Calculated properties

According to r²SCAN, LaNiGa2Al4 [P4/mmm] has a Vzz at the Al nucleus of 2.34 ×10²¹ V/m², a (Vxx − Vyy)/Vzz at the Al site of 0.15, an Al quadrupolar coupling constant CQ (absolute value) of 8.31 MHz and a highest zero-field quadrupole resonance frequency of the Al nuclei of 2.48 MHz.

At the r²SCAN level, δ-Al3Ni2 [#164] shows a Vzz at the Ni nucleus of -0.20 ×10²¹ V/m², a (Vxx − Vyy)/Vzz at the Ni site of 0.00, a Ni quadrupolar coupling constant CQ (absolute value) of 0.794 MHz and a highest zero-field quadrupole resonance frequency of the Ni nuclei of 0.397 MHz.

At the r2SCAN+U+rVV10 level, MoC4O4F6 [P-1] shows a Vzz at the Mo nucleus of -4.11 ×10²¹ V/m², a (Vxx − Vyy)/Vzz at the Mo site of 0.90, a Mo quadrupolar coupling constant CQ (absolute value) of 2.19 MHz and a highest zero-field quadrupole resonance frequency of the Mo nuclei of 0.587 MHz.

At the r²SCAN level, tetragonal Mg2LaCa [#123] shows a Vzz at the Ca nucleus of 1.15 ×10²¹ V/m², a (Vxx − Vyy)/Vzz at the Ca site of 0.00, a Ca quadrupolar coupling constant CQ (absolute value) of 1.14 MHz, a highest zero-field quadrupole resonance frequency of the Ca nuclei of 0.244 MHz, a Vzz at the La nucleus of -0.95 ×10²¹ V/m² and a (Vxx − Vyy)/Vzz at the La site of 0.00.

According to r2SCAN+rVV10, monoclinic V2NpRb3Se6 [#12] has a Vzz at the V nucleus of 2.40 ×10²¹ V/m², a (Vxx − Vyy)/Vzz at the V site of 0.13, a V quadrupolar coupling constant CQ (absolute value) of 3.02 MHz and a highest zero-field quadrupole resonance frequency of the V nuclei of 0.646 MHz.

At the r2SCAN+U level, hexagonal Ti3MnO8 [#186] shows a Vzz at the Mn nucleus of -0.91 ×10²¹ V/m², a (Vxx − Vyy)/Vzz at the Mn site of 0.00, a Mn quadrupolar coupling constant CQ (absolute value) of 7.28 MHz, a highest zero-field quadrupole resonance frequency of the Mn nuclei of 2.18 MHz, a Vzz at the Ti nucleus of 3.58 ×10²¹ V/m² and a (Vxx − Vyy)/Vzz at the Ti site of 0.53.

According to r²SCAN, orthorhombic GaRu2Y2 [#71] has a Vzz at the Y nucleus of -7.79 ×10²¹ V/m², a (Vxx − Vyy)/Vzz at the Y site of 0.38, a Vzz at the Ru nucleus of -8.08 ×10²¹ V/m², a (Vxx − Vyy)/Vzz at the Ru site of 0.21, a Ru quadrupolar coupling constant CQ (absolute value) of 89.9 MHz and a highest zero-field quadrupole resonance frequency of the Ru nuclei of 26.7 MHz.

According to r2SCAN+rVV10, orthorhombic LiNaRb2S2 [#72] has a Vzz at the Rb nucleus of 2.09 ×10²¹ V/m², a (Vxx − Vyy)/Vzz at the Rb site of 0.60, a Rb quadrupolar coupling constant CQ (absolute value) of 6.76 MHz, a highest zero-field quadrupole resonance frequency of the Rb nuclei of 3.58 MHz, a Vzz at the Na nucleus of 0.77 ×10²¹ V/m² and a (Vxx − Vyy)/Vzz at the Na site of 0.80.

At the r²SCAN level, monoclinic Li2SO4·H2O [#4] shows a Vzz at the S nucleus of -0.71 ×10²¹ V/m², a (Vxx − Vyy)/Vzz at the S site of 0.22, a S quadrupolar coupling constant CQ (absolute value) of 1.19 MHz and a highest zero-field quadrupole resonance frequency of the S nuclei of 0.602 MHz.

According to r²SCAN, orthorhombic PtRuNiTi [#47] has a Vzz at the Ti nucleus of -1.12 ×10²¹ V/m², a (Vxx − Vyy)/Vzz at the Ti site of 0.60, a Ti quadrupolar coupling constant CQ (absolute value) of 6.71 MHz, a highest zero-field quadrupole resonance frequency of the Ti nuclei of 1.38 MHz and a Vzz at the Ni nucleus of -0.98 ×10²¹ V/m².

At the r²SCAN level, monoclinic ZnLiRbH4 [#11] shows a Vzz at the Rb nucleus of 2.37 ×10²¹ V/m², a (Vxx − Vyy)/Vzz at the Rb site of 0.78, a Rb quadrupolar coupling constant CQ (absolute value) of 7.65 MHz, a highest zero-field quadrupole resonance frequency of the Rb nuclei of 4.19 MHz, a Vzz at the Li nucleus of -0.054 ×10²¹ V/m² and a (Vxx − Vyy)/Vzz at the Li site of 0.95.

According to r2SCAN+rVV10, monoclinic C10H9BrRu [#11] has a Vzz at the Ru nucleus of 12.2 ×10²¹ V/m², a (Vxx − Vyy)/Vzz at the Ru site of 0.04, a Ru quadrupolar coupling constant CQ (absolute value) of 135 MHz, a highest zero-field quadrupole resonance frequency of the Ru nuclei of 40.6 MHz, a Vzz at the Br nucleus of 76.2 ×10²¹ V/m² and a (Vxx − Vyy)/Vzz at the Br site of 0.01.